According to DFT (r2SCAN), NiPt in Pmma has a log moment slope with log volume of 0.81 and a hydrostatic bulk modulus of 219 GPa. According to DFT-PBEsol, NiBa₃O₄ in R-3c has a largest spin moment on one atom of 1.244 μB. According to r2SCAN+D3(BJ), the (110) surface of RuPt4Pd in P4/mmm (7.7 Å film) has a work function of 5.46 eV. At the hybrid DFT (HSE06) level, Sn₂CeRbCl₈ in C2/m shows a calculated band gap of 4.30 eV. According to r2SCAN+SOC, electrons in LuVO4 in Cmcm has a Seebeck coefficient at 600 K (doping 1e+18 per cm³) of -638 μV/K, a Seebeck coefficient at 600 K (doping 1e+19 per cm³) of -440 μV/K, a Seebeck coefficient at 600 K (doping 1e+20 per cm³) of -248 μV/K and a Seebeck coefficient at 600 K (doping 1e+21 per cm³) of -99 μV/K. At the r2SCAN+SOC level, mobile electrons in Pb₂Se₅ in P1 (remark: The undoped crystal's own electrons and holes change the coefficient by 10 μV/K or more up to 10¹⁸ per cm³ at 300 K, up to 10¹⁹ at 600 K and up to 10²⁰ at 900 K, and the second set's often at heavier doping and lower temperature too. Those values hang on the gap, and on giving electrons and holes the same relaxation time. r2SCAN usually makes a gap too narrow. HSE06 gives these bands a gap of 0.59 eV) shows a highest power factor over relaxation time (300 K) of 23 ×10¹⁰ W/(m K² s), a highest power factor over relaxation time (600 K) of 49 ×10¹⁰ W/(m K² s) and a highest power factor over relaxation time (900 K) of 66 ×10¹⁰ W/(m K² s). At the MS2 level, cubic silicon pyrophosphate in Pa-3 (remark: without LO-TO splitting) shows a top optical phonon of 1354 cm⁻¹. Measurements on SiP2O7 (Pa-3) find a highest zone-centre phonon of 1234 cm⁻¹ (cubic, polycrystal, Ag mode, Raman spectroscopy). At the hybrid DFT (HSE06) level, TaSe2 in P63/mmc (layer: kind 2 of 2) shows a calculated layer band gap of 0.66 eV. At the r2SCAN+U level, Mn₄B₂S₆O₂₅ in P-3 shows an energy of formation of -1.86 eV per atom. At the DFT (r2SCAN) level, MoN in P63/mmc (-1.2% biaxial strain in the (10-10) plane) shows a density of states within about 0.2 eV of the Fermi level of 0.355 states/eV per atom, an energy relative to the unstrained cell of 7.114 meV/atom and a mean in-plane stress, positive in tension of -9.682 GPa. At the DFT (r2SCAN) level, ZrCu₂Na₂S₄ in C2/m shows a vibrational free energy (50 K) of 33 meV/atom, a vibrational free energy (100 K) of 29 meV/atom, a vibrational free energy (200 K) of 11 meV/atom, a vibrational free energy (298 K) of -18 meV/atom, a vibrational free energy (600 K) of -149 meV/atom and a vibrational free energy (1000 K) of -381 meV/atom. According to r2SCAN+SOC, mobile electrons in cobalt monoboride in Pnma (remark: The undoped crystal's own electrons and holes change the coefficient by 10 μV/K or more up to 10²⁰ per cm³ at 300 K, up to 10²¹ at 600 K and up to 10²¹ at 900 K, and the second set's often at heavier doping and lower temperature too. Those values, of which some even have their sign reversed, hang on the overlap, and on giving electrons and holes the same relaxation time. r2SCAN can close a real gap. HSE06 gives these bands a gap of 0.11 eV) has a Seebeck coefficient at 300 K (doping 1e+18 per cm³) of 3 μV/K, a Seebeck coefficient at 300 K (doping 1e+19 per cm³) of 0 μV/K, a Seebeck coefficient at 300 K (doping 1e+20 per cm³) of -24 μV/K and a Seebeck coefficient at 300 K (doping 1e+21 per cm³) of -94 μV/K.